With DFT (PBEsol), we obtain for Cu3Au-type Nb3Si a unit cell volume of 65.19 Å³ and a number of atoms in the cell of 4. Calculations on IrRh6In [#123] with DFT (r2SCAN) yield a unit cell volume (8 atoms) of 115.6 Å³ and a volume per atom of 14.45 Å³. Calculations on TlHgInCl6 [#149] with DFT (r2SCAN) yield a unit cell volume of 277.9 Å³ and a number of formula units Z of 1. With DFT (r2SCAN), we obtain for RbZr5ON5 [#11] a unit cell volume (Z = 2) of 319.0 Å³ and a volume per atom of 13.29 Å³. Calculations on Ag2GeTe3 [#9] with hybrid DFT (HSE06) yield a unit cell volume (24 atoms) of 755.2 Å³. Calculations on MnNi2Ir [#119] with DFT (r2SCAN) yield a unit cell volume (Z = 2) of 96.72 Å³. With r2SCAN+rVV10, we obtain for Cu2OF2 [Fddd] a unit cell volume of 560.8 Å³, a number of formula units Z of 8 and a volume per atom of 14.02 Å³. Calculations on Cs4PbGe3Cl12 [#229] with r2SCAN+rVV10 yield a unit cell volume of 1215 Å³ and a number of formula units Z of 2. Calculations on Ta4NbC5 [#12] with DFT (PBEsol) yield a unit cell volume of 219.3 Å³ and a number of formula units Z of 2. Calculations on Sr2Y2O4IBr [#99] with SevenNet-0 (machine-learned potential) yield a unit cell volume of 444.6 Å³, a number of formula units Z of 2 and a volume per atom of 22.23 Å³. With SOGGA, we obtain for CsCaH2F [#123] a unit cell volume of 92.07 Å³, a number of formula units Z of 1 and a volume per atom of 18.41 Å³. With r2SCAN+rVV10, we obtain for α-As4S4 a unit cell volume (Z = 4) of 799.7 Å³. With SevenNet-0 (machine-learned potential), we obtain for B20 OsSi a unit cell volume of 110.2 Å³ and a number of formula units Z of 4. With hybrid DFT (HSE06), we obtain for Rb2AgBr3Cl [Amm2] a unit cell volume (14 atoms) of 530.4 Å³. With DFT (PBEsol), we obtain for Ag2In2GeS6 [#9] a unit cell volume of 993.9 Å³ and a number of atoms in the cell of 44. With r2SCAN+rVV10, we obtain for C9H14O6 [#4] a unit cell volume (58 atoms) of 448.3 Å³.